Calculated properties

* BiSI (bismuth sulfoiodide) (space group P21/m, No. 11), at the lattice parameters of BiSBr: MACE-MPA-0+D3(BJ) (machine-learned potential) lowest optical phonon frequency at Γ (imaginary shown as negative) 51.29 1/cm
* F (fluorine) (space group I4/m, No. 87): r2SCAN+D3(BJ) lowest optical phonon frequency at Γ (imaginary shown as negative) -67.46 1/cm
* AgZnAsO4 (space group I-4): r2SCAN lowest optical phonon frequency at Γ (imaginary shown as negative) 54.00 1/cm, average high-frequency dielectric constant 3.447, orientationally averaged refractive index in the long-wavelength limit 1.857, birefringence n∥ − n⊥ relative to the optic axis -0.064
* PbSe2 (lead diselenide) (space group I4/mcm, No. 140), uniaxially strained by +0.75% along [100]: PET-OMAD-S (machine-learned potential) lowest optical phonon frequency at Γ (imaginary shown as negative) -53.63 1/cm
* Ag2CdSiSeTe3 (space group Cm, No. 8): HSE06 lowest optical phonon frequency at Γ (imaginary shown as negative) 32.08 1/cm
* intermetallic CuCo2Al3 (space group P4/mmm, No. 123): r2SCAN lowest optical phonon frequency at Γ (imaginary shown as negative) 141.0 1/cm
* CsPbCO3F (space group P-6m2, No. 187), under biaxial strain of +1.5% in the (0001) plane, other dimensions fixed: PBEsol lowest optical phonon frequency at Γ (imaginary shown as negative) -27.07 1/cm
* CeHCl2 (space group P63/mmc, No. 194): rVV10 lowest optical phonon frequency at Γ (imaginary shown as negative) 27.16 1/cm
* delafossite CuAlO2 (space group R-3m), -1% biaxial strain in the (11-20) plane: r2SCAN lowest optical phonon frequency at Γ (imaginary shown as negative) 153.1 1/cm, mean phonon thermal conductivity κph at a temperature of 300 K 70.09 W/mK, κL (⊥ c, 300 K) 63.85 W/mK, c-axis κ_lat at 300 K 82.55 W/mK, isotropic average of the lattice thermal conductivity tensor at 300 K in the absence of isotopic disorder 71.26 W/mK; vs lab value: unstrained CuAlO2 (delafossite, R-3m): thermal conductivity 3.5 W/(m K) (298 K), thermal conductivity 3.5 W/(m K) (298 K, bulk material)
* MnCoNi4 (space group Pmm2), at 5 GPa: r2SCAN lowest optical phonon frequency at Γ (imaginary shown as negative) 102.9 1/cm
* GaAl2P3 (gallium aluminum phosphide) (space group P3m1, No. 156), pressurized to 1.5 GPa: r2SCAN lowest optical phonon frequency at Γ (imaginary shown as negative) 86.15 1/cm, mean phonon thermal conductivity κph at a temperature of 300 K 55.95 W/mK, κL (⊥ c, 300 K) 63.81 W/mK, c-axis κ_lat at 300 K 40.24 W/mK, isotropic average of the lattice thermal conductivity tensor at 300 K in the absence of isotopic disorder 57.37 W/mK
* ZrOHI (space group R-3m), at 2 GPa: rVV10 lowest optical phonon frequency at Γ (imaginary shown as negative) 57.06 1/cm